Computed values

PET-OMat-S (machine-learned potential) gives trigonal Ag₂In₂Bi [P3m1] a volume of the conventional unit cell (10 atoms) of 255.6 Å³ and a volume per atom of 25.56 Å³. PBE+D3(BJ) predicts that monoclinic AgInBr₂I₂ [P2/m] has a cell volume V (6 atoms) of 192.8 Å³. GGA-PBEsol gives double perovskite Ba₂ScTaO₆ a cell volume of 549.5 Å³, a number of formula units Z of 4 and a volume per atom of 13.74 Å³. GGA-PBEsol gives cubic Al₄AsP₃ [P-43m] a volume of the unit cell of 168.4 Å³ and a number of formula units Z of 1. r2SCAN meta-GGA predicts that orthorhombic IrCu₂Al₃ [Cmmm] has a unit cell volume of 157.0 Å³ and a number of formula units Z of 2. r²SCAN+rVV10 gives rhombohedral RbCeSeS [R3m] a cell volume (hexagonal axes, Z = 3) of 374.3 Å³. r2SCAN meta-GGA gives monoclinic Cs₂KCdF₆ [C2/m] (remark: doubtful) a conventional cell volume of 400.6 Å³ and a number of formula units Z of 2. revTPSS gives monoclinic RbBiGeS₄ [P2₁/c] a unit-cell volume of 780.9 Å³ and a number of formula units Z of 4. r2SCAN meta-GGA gives monoclinic GdNbO₄ [C2/c] a unit cell volume of 304.8 Å³, a number of atoms in the cell of 24 and a volume per atom of 12.70 Å³. r²SCAN+rVV10 gives hexagonal NpOF₂ [P6₃mc] a unit cell volume (8 atoms) of 95.04 Å³ and a volume per atom of 11.88 Å³. r2SCAN meta-GGA predicts that Mg3Ag5 [P-4m2] has a volume of the conventional unit cell (Z = 1) of 142.3 Å³ and a volume per atom of 17.79 Å³. GGA-PBEsol predicts that BaSr3Cu4O8 [Cm] has a cell volume of 468.1 Å³ and a number of atoms in the cell of 32. SevenNet-0 (machine-learned potential) predicts that tetragonal PdAuAg₆ [P4/mmm] has a unit cell volume (8 atoms) of 141.7 Å³ and a volume per atom of 17.72 Å³. r²SCAN-L gives tetragonal BaRh₂GaAs [I4mm] a volume of the conventional unit cell (Z = 2) of 214.7 Å³. r²SCAN+rVV10 predicts that monoclinic La₂GeTe₄ [C2/m] has a unit cell volume of 3618 Å³, a number of formula units Z of 16 and a volume per atom of 32.30 Å³. GGA-PBEsol predicts that monoclinic BaBiBS₄ [C2/m] has a volume of the conventional unit cell of 665.0 Å³ and a number of atoms in the cell of 28. MACE-MPA-0 (machine-learned potential) gives CuIn2O4 [Fd-3m] a cell volume V of 739.1 Å³ and a number of formula units Z of 8. BEEF-vdW predicts that Cs2BaCd2Se4 [C2/m] has a unit cell volume of 676.5 Å³ and a number of atoms in the cell of 18. r²SCAN+rVV10 gives monoclinic Na₂SiS₃ [Cc] a cell volume of 558.0 Å³ and a number of atoms in the cell of 24. HSE06 hybrid DFT predicts that tetragonal Ti₃NbMoAl₃ [P4mm] has a cell volume (8 atoms) of 129.1 Å³. r2SCAN meta-GGA predicts that tetragonal W₃B₂ [P4/mbm] has a cell volume V of 114.8 Å³, a number of atoms in the cell of 10 and a volume per atom of 11.48 Å³. GGA-PBEsol predicts that tetragonal PbSnSSe [P4/mmm] has a unit cell volume (4 atoms) of 104.6 Å³ and a volume per atom of 26.15 Å³. r2SCAN meta-GGA gives cubic Rh₃VS₄ [P-43m] a unit-cell volume of 162.9 Å³ and a number of formula units Z of 1. GGA-PBEsol predicts that monoclinic Ir₂P₅O₁₂ [C2/m] has a conventional cell volume of 498.7 Å³ and a number of atoms in the cell of 38.